Simulation summary

r2SCAN+rVV10 gives WSeCl3 in C2/m a cell volume V (20 atoms) of 480.0 Å³ and a volume per atom of 24.00 Å³.

r2SCAN gives Ba2LaRuS2O4 in I4/mmm (remark: not the ground state) a cell volume V of 390.9 Å³ and a number of atoms in the cell of 20.

PBEsol predicts that intermetallic CoPt3Cu8Al2 in Pm has a cell volume V (14 atoms) of 178.3 Å³ and a volume per atom of 12.73 Å³.

r2SCAN predicts that the indium zirconium nitride InZr3N5 in Pmma has a cell volume V of 977.0 Å³ and a number of atoms in the cell of 72.

r2SCAN+rVV10 predicts that intermetallic Sr2Pd in C2/m has a cell volume V (Z = 4) of 427.6 Å³ and a volume per atom of 35.63 Å³.

r2SCAN+rVV10 predicts that CsDySb2Te5 in Pnma has a cell volume V of 1322 Å³, a number of formula units Z of 4 and a volume per atom of 36.72 Å³.

r2SCAN gives the palladium phosphide Pd4P in Pm a cell volume V of 222.4 Å³ and a number of formula units Z of 3.

mBEEF predicts that the titanium vanadium silicide Ti2VSi2 in P4/mbm has a cell volume V (Z = 2) of 143.5 Å³ and a volume per atom of 14.35 Å³.

vdW-DF2 gives PbNb2O6 (lead niobate) in C2/m a cell volume V (18 atoms) of 286.3 Å³.

r2SCAN+rVV10 predicts that Re2SiAs2 in P-4c2 has a cell volume V of 303.8 Å³ and a number of formula units Z of 4.

r2SCAN predicts that pyrochlore neodymium dititanate has a cell volume V (Z = 8) of 1101 Å³.

r2SCAN+rVV10 predicts that Ga3AlN2As2 in R3m has a cell volume V (hexagonal axes) of 395.7 Å³, a number of atoms in the cell of 24 and a volume per atom of 16.49 Å³.